DFT results

monoclinic HfV2O7 in C2 | r2SCAN | theoretical density: 4.42 g/cm^3 | E_hull (compound itself excluded from the hull): 16 meV per atom | crystal binding energy relative to isolated atoms: 6.45 eV per atom
monoclinic CuAu6Zn2 in C2/m | r2SCAN | volume-specific absorption cross-section σ_abs/V of a small sphere in H₂O (400–700 nm): 27 μm²/μm³ | volume-specific absorption cross-section σ_abs/V of a small sphere in H₂O (700–1350 nm): 1.3 μm²/μm³
cubic titanium carbide (100) on rhombohedral bismuth selenide (0001) | r²SCAN+rVV10 | d_min (film–substrate): 3.01 Å | interface dipole: -0.25 eV
trigonal TaPd2P2 in P-3m1 | PBEsol | (ρλ)_ab: 11.96 10⁻¹⁶ Ω m² | ρλ product along [001]: 10.11 10⁻¹⁶ Ω m² | Poisson's ratio from the Hill-averaged bulk and shear moduli: 0.373 | longitudinal wave velocity of the polycrystalline aggregate: 5.097 km/s | transverse sound velocity vt of the polycrystalline aggregate: 2.294 km/s | elastic Debye temperature θD: 309.7 K
monoclinic RbLiZn3O4 in Cm | r²SCAN shifted to the HSE06 gap | absorption threshold for vertical transitions at α = 1 μm⁻¹: 3.45 eV | computed absorption edge offset above Eg: 0.02 eV | absorption threshold for vertical transitions at α = 10 μm⁻¹: 4.21 eV | 589 nm absorption coefficient due to k-conserving transitions: 0.00 per μm | ideal solar cell efficiency for a 0.5 μm thick absorber with direct absorption only: 1.5 %
orthorhombic NaMnPO4 in Cmcm | r²SCAN+U | net magnetization: 0.00 μ_B/atom
Sc3NiAl2C in Fd-3m | r2SCAN | bulk modulus −V(∂P/∂V): 122 GPa
FrRbTiCl6 in F-43m | HSE06 | lowest zone-center optical phonon frequency (negative if imaginary): 34.98 1/cm
V2RhCo in P4/mmm, on the lattice of V2RhPt | r2SCAN | average distance from each atom to its closest neighbor: 2.630 Å | average distance from the Co site to its 12 nearest neighbors: 2.637 Å
tetragonal Pt4GaGe in P4/mmm | r2SCAN | principal component of the electric field gradient at the gallium site: 0.04 ×10²¹ V/m² | principal component of the electric field gradient at the germanium site: 0.13 ×10²¹ V/m² | ηQ(Ge): 0.00 | Ge quadrupolar coupling magnitude: 0.599 MHz | frequency of the uppermost Ge NQR line: 0.100 MHz
orthorhombic La3Pd2Ga9 in Immm | r2SCAN | plasma frequency ωp: 2.87 eV | root mean square (RMS) electron velocity on the Fermi surface: 4.77 ×10⁵ m/s | ρ0 × λ: 30.1 ×10⁻¹⁶ Ω m² | minimum plasma energy ħω_p: 2.64 eV | maximum plasma frequency: 3.27 eV | ρλ product along the best axis: 23.8 ×10⁻¹⁶ Ω m²
tetragonal Sn2Hg2ZnS5 in I-4m2 | MACE-MPA-0 (machine-learned potential) (remark: without LO-TO splitting) | maximum zone-center phonon frequency (no LO-TO splitting): 251 1/cm
monoclinic Sr2MgTeO6 in C2/m, Sr vacancy | r²SCAN with HSE06 band edges | (-/2-) double acceptor level above the valence band: 1.34 eV | (-/2-) double acceptor level below the conduction band: 3.24 eV
orthorhombic LiCa7Ge3H3 in Pnma | r2SCAN | number of electrons in occupied 4s states per Ge atom: 1.7 | Ge 4s-band center vs. VBM (occupied states): -7.28 eV | number of electrons in occupied 4p states per Ge atom: 4.5 | Ge 4p-band center vs. VBM (occupied states): -0.94 eV | number of electrons in occupied 1s states per H atom: 1.6 | H 1s-band center vs. VBM (occupied states): -4.36 eV
Y2Zn2Ga3 in Cmcm | r2SCAN | intensity reflection coefficient at 450 nm: 57 % | intensity reflection coefficient at 550 nm: 57 % | intensity reflection coefficient at 633 nm: 54 % | intensity reflection coefficient at 650 nm: 53 %
Sr4Hf3O10 in I4/mmm, electrons | r²SCAN + SOC | S (600 K, doping 1e+18 cm⁻³): -542 uV/K | S (600 K, doping 1e+19 cm⁻³): -345 uV/K | S (600 K, doping 1e+20 cm⁻³): -161 uV/K | S (600 K, doping 1e+21 cm⁻³): -61 uV/K
triclinic MgZnGeSeS3 in P1 | PBEsol | Se–neighbour distance averaged over the 3 closest atoms: 2.468 Å
tetragonal BaAgAu2Ga in I-4m2 | r2SCAN | density of electronic states at εF: 0.38 per eV per atom
LaRuZn2 in P21/m | r2SCAN | Ru quadrupolar coupling magnitude: 154 MHz | frequency of the uppermost Ru NQR line: 46.0 MHz | principal component of the electric field gradient at the zinc site: 4.25 ×10²¹ V/m² | ηQ(Zn): 0.60 | Zn quadrupolar coupling magnitude: 12.5 MHz | frequency of the uppermost Zn NQR line: 3.54 MHz
Sr4MgZn3Ge4 in Imm2 | PBEsol (remark: without LO-TO splitting) | maximum zone-center phonon frequency (no LO-TO splitting): 320 1/cm
hexagonal TmMgGa in P-62m, p-type conduction | HSE06 | S (900 K, doping 1e+18 cm⁻³): -36 uV/K | S (900 K, doping 1e+19 cm⁻³): -36 uV/K | S (900 K, doping 1e+20 cm⁻³): -33 uV/K | S (900 K, doping 1e+21 cm⁻³): 27 uV/K
melt-quenched amorphous In0.56Sn0.24Zn0.2Ox | r²SCAN+rVV10 (remark: a learned potential made the glass; this method failed its lab check; its conductivities tend to be low) | AF thermal conductivity at 300 K: 0.810 W/m·K | thermal diffusivity κ/(ρc) at 300 K: 0.320 mm²/s
monoclinic K2PbSSe in P21/m | PBEsol | mean electronic dielectric constant ε∞: 4.990 | n∞ (orientational average): 2.234
rhombohedral Ca2SeS in R-3m, absolute temperature 600 K | r2SCAN | phonon frequency below which 50% of the heat is carried: 86 1/cm | phonon frequency below which 90% of the heat is carried: 169 1/cm